DFT results

Calculations on amorphous La63Al19Hf9Y9 oxynitride with 32% N with r²SCAN+rVV10 (remark: a learned potential made the glass) yield a harmonic heat capacity (500 K) of 0.388 J/(g K) and a harmonic heat capacity (600 K) of 0.398 J/(g K).

Calculations on Zr6CuIn2 (space group P-62m) with r²SCAN yield an interband ε2 (0.5 eV) of 45, an interband ε2 (0.75 eV) of 30, an interband ε2 (1 eV) of 19, an interband ε2 (1.25 eV) of 21, an interband ε2 (1.5 eV) of 25 and an interband ε2 (2 eV) of 17.

Calculations on Zr5Sn4 (space group P6_3/mcm) with r²SCAN yield a formation energy of -0.65 eV per atom.

With HSE06, we obtain for N on O's site in YBiO4 (space group P2/c) (site 4g at 0.25 0.45 0.98) (remark: further charges may be stable) a transition level above valence band (0/-1) of 2.01 eV and a transition level below conduction band (0/-1) of 0.15 eV.

With r²SCAN, we obtain for LaSnSbO6 (space group P312) an electronic permittivity of 3.69, an ionic permittivity of 9.94, a refractive index of 1.92, a birefringence of 0.077, a reflectance below the gap of 0.099 and an electronic polarisability of 14.5 Å³ per formula unit.

With r²SCAN+rVV10, we obtain for Rb2Ta3Cl9 (space group C2/m) a field gradient Vzz (Rb) of -3.83 ×10²¹ V/m², a field gradient's asymmetry (Rb) of 0.48, a quadrupole coupling size (Rb) of 12.4 MHz and a highest NQR line (Rb) of 6.41 MHz.

Calculations on GaCl3 (space group P2_1/c) (at 8 GPa) with DD-r²SCANH yield a calculated band gap of 5.47 eV.

Calculations on FrTl2F7 (space group Cmmm) with r²SCAN yield a mean Bader charge (Fr) of 0.97 e, a mean Bader charge (Tl) of 1.99 e and a mean Bader charge (F) of -0.71 e.

With r²SCAN, we obtain for Sr2UPuN4 (space group P2/m) a volume of 16.6 Å³ per atom.

With r²SCAN, we obtain for ordered In0.6Sc0.4N (space group C2/m) a mean electron effective mass of 0.20 electron masses.

Calculations on Na17Fe5O16 (space group Cm) with r²SCAN+U (remark: the magnetic order is undecided) yield a net magnetic moment of 0.13 μB per atom.

With r²SCAN, we obtain for Y4RuNi3 (space group I4/mmm) (+1.5% biaxial strain in the (001) plane) a calculated band gap of 0.00 eV.

Calculations on Sr3CuIrO6 (space group C2/c) with r²SCAN yield a sizes of spin moments (with spin-orbit coupling, Cu) of 0.59 μB.

With HSE06, we obtain for a random alloy of Ni0.25Mg0.75MoO4 (space group P2/c) a calculated band gap of 3.64 eV.

Calculations on La2Pd4Pt2P (space group I4/mmm) with r²SCAN yield a nearest neighbours (Pt–P) of 2.36 Å, a nearest neighbours (Pd–P) of 2.37 Å and a nearest neighbours (La–Pt) of 3.08 Å.

Calculations on PaHTeI (space group R3m) with r²SCAN+rVV10 yield an energy above hull of 0.0 meV/atom, a cohesive energy of 4.25 eV/atom, a density of 7.55 g/cm³ and a formation energy with spin-orbit coupling of -0.960 eV/atom.